## Ta6CoAl2 in P-62m
DFT-r2SCAN results
lightness (L*): 78
color coordinate a*: -1
b* coordinate in CIELAB colour space: 1
chroma in the CIE L*a*b* colour space: 2

## Ta2SiTe4 in P-1, triclinic, temperature: 300
Boltzmann equation in r2SCAN+rVV10 results
average lattice thermal conductivity at 300 K (r2SCAN+rVV10): 13.1 W/(m K)
300 K lattice thermal conductivity (LTC) in the lowest-κ direction from r2SCAN Boltzmann transport calculations: 1.71 W/(m K)
ratio of largest to smallest principal lattice thermal conductivity at 300 K from the phonon Boltzmann equation at the r²SCAN level: 11.27
average phonon linewidth-to-frequency ratio at 300 K from the Boltzmann transport equation with r2SCAN: 0.50 %
coherence fraction κ_C/(κ_P + κ_C) at 300 K from r2SCAN BTE calculations: 0.71 %

## La6Pd5Pt in Immm
DFT-r2SCAN results
La 5d PDOS at E_F (states/eV/La atom): 0.95
La 4f PDOS at E_F (states/eV/La atom): 0.11
Pd 4d PDOS at E_F (states/eV/Pd atom): 0.18
Pt 5d PDOS at E_F (states/eV/Pt atom): 0.18

## CuCo3Ni2S8 in R3m, rhombohedral, neutral Cu-on-Ni antisite defect (6-fold site), 28-site supercell
DFT-r2SCAN results
average outward breathing displacement of the defect's nearest neighbours: 0.052 Å
max. displacement of host atoms: 0.057 Å

## RbMnCmWO6 in P21, monoclinic
r2SCAN+U results
abs(m_spin) on Mn (SOC): 4.06 μB
Cm-site μ_spin magnitude (incl. SO coupling): 6.21 μB
net spin moment with SOC: 1.84 μB per formula unit

## ScInSnSe4 in R3m, rhombohedral
vdW-DF3-opt2 results
mass density: 5.54 g/cm³
energy above the convex hull of competing phases: 45 meV per atom

## Rb4PbBr6 in R-3c, rhombohedral
r2SCAN with spin–orbit coupling results
r2SCAN+SOC band gap: 3.44 eV

## CrAs in P63/mmc
DFT-r2SCAN results
slope of ln(magnetic moment) vs. ln(volume): 0.79
bulk modulus under hydrostatic loading: 103 GPa

## Rb2TlBr5 in I4mm, tetragonal
r2SCAN+rVV10 results
m_n* parallel to the (001) plane: 0.37 m0
c-axis electron effective mass: 0.67 m0

## AgInZrSe3 in P21/m, monoclinic
DFT-HSE06 results
calculated minimum vertical gap between the valence and conduction bands: 0.85 eV
calculated E_g (with SOC): 0.77 eV

## rocksalt YBi in Fm-3m, cubic
r2SCAN+rVV10 results
11 component of the elastic stiffness tensor in Voigt notation: 147 GPa
12 component of the elastic stiffness tensor in Voigt notation: 17.5 GPa
44 component of the elastic stiffness tensor in Voigt notation: 25.5 GPa

## YAlO3 in P3m1, -1% biaxial strain in the (0001) plane
PBEsol on HSE06 bands with spin–orbit coupling results
direction-averaged μ_e at 300 K: 93.59 cm² V⁻¹ s⁻¹
average in-plane electron mobility at 300 K (strain plane): 110.6 cm² V⁻¹ s⁻¹
μ_e,⊥(300 K) along the strain-plane normal: 59.57 cm² V⁻¹ s⁻¹